Calculated properties

| Compound | Space group | Method | Distance to the convex hull [meV atom⁻¹] | Crystal density [g/cm^3] | Spin-orbit-corrected formation energy per atom [eV/atom] |
|---|---|---|---|---|---|
| Fr2RbScI6 | Fm-3m | r²SCAN+rVV10 | 50 | 4.56 | -1.584 |